Task: estimate the r2SCAN+rVV10 result for C6H4Cl5NSTe2 (P-1, No. 2).
Answer: E above hull 222 meV/atom, cohesive energy of the solid 4.16 eV per atom, volumetric mass density 2.76 g/cm^3 and SOC-corrected formation energy -0.211 eV per atom

Q: What does r2SCAN+rVV10 shifted to the HSE06 gap give for CsBiHgCl6 (P312, No. 149)?
A: The n_∞ is 1.81, the optical permittivity ε_opt is 3.29, the real part of the complex refractive index at 589 nm is 1.86, the birefringence in the long-wavelength limit is 0.015, the Δn at 589 nm is 0.018 and the ν_d is 23.

Task: estimate the DFT-PBEsol result for CaSiN2 (I-42d).
Answer: minimum optical phonon frequency ω_min at the Γ point (imaginary modes negative) 157.4 cm⁻¹, mean high-frequency relative permittivity 5.074, long-wavelength index of refraction (isotropic average) 2.253 and birefringence n_∥ − n_⊥ relative to the optic axis -0.034

Task: estimate the DFT-r2SCAN result for Sr2Au5Sn2 (C2/m, No. 12) (remark: metallic, and in good metals electrons carry most of the heat).
Answer: B/G ratio 4.12, longitudinal speed of sound 2.74 km/s, shear wave velocity 1.17 km/s, v_m 1.32 km/s, Debye temperature 134 K and glass limit of κ_lat 0.33 W/m·K

Q: What does DFT-r2SCAN give for Ca4Mg3Ga (P4/mmm, No. 123)?
A: The average Ca Bader charge is 1.23 e, the average Mg Bader charge is -1.06 e and the average Ga Bader charge is -1.72 e.

Task: estimate the r2SCAN+rVV10 result for CsCdAsSe3 (P21/c, No. 14).
Answer: principal EFG component V_zz at the As site -17.4 ×10²¹ V/m², electric field gradient asymmetry η at the arsenic nucleus 0.43, size of the As NMR quadrupolar coupling C_Q 131 MHz and position of the highest-frequency peak in the arsenic NQR spectrum 67.3 MHz

Q: What does DFT-r2SCAN give for Sc2Hf3TiN6 (C2/m)?
A: The number of 3d electrons per scandium atom in filled states is 1.6, the barycentre of the filled part of the Sc 3d band referenced to the Fermi energy is -4.29 eV, the number of 5d electrons per hafnium atom in filled states is 2.3, the barycentre of the filled part of the Hf 5d band referenced to the Fermi energy is -4.96 eV, the number of 3d electrons per titanium atom in filled states is 2.5 and the barycentre of the filled part of the Ti 3d band referenced to the Fermi energy is -3.22 eV.

Task: estimate the r2SCAN+U shifted to the HSE06 gap result for LiTaMo2O6 (R3, No. 146).
Answer: direct absorption edge (α = 1 μm⁻¹) 2.77 eV, calculated absorption onset energy minus bandgap 0.16 eV, direct absorption edge (α = 10 μm⁻¹) 3.11 eV, direct optical absorption coefficient α at λ = 589 nm 0.00 per μm and ideal solar cell efficiency for a 0.5 μm thick absorber with direct absorption only 6.8 %

Task: estimate the DFT-r2SCAN result for the (211) surface of Ca4MgSn3 (I4/mcm).
Answer: surface energy σ 0.66 J/m²

Task: estimate the r2SCAN+rVV10 result for Hg2InGa (I-42d, No. 122).
Answer: volumetric mass density 10.35 g/cm^3, formation energy ΔE_cp relative to the most competing phases 82 meV/atom, cohesive energy of the solid 1.72 eV per atom and electronic DOS g(E_F) 0.37 per eV per atom

Task: estimate the DFT-r2SCAN result for Li2LaInO4 (I-42m, No. 121).
Answer: calculated bandgap energy 3.70 eV

Task: estimate the DFT-r2SCAN result for the (112) surface of MgPd5As (P4/mmm) (ending in 2 Pd over MgPdAs).
Answer: mean of the two principal surface stresses (tension positive) 1.5 N/m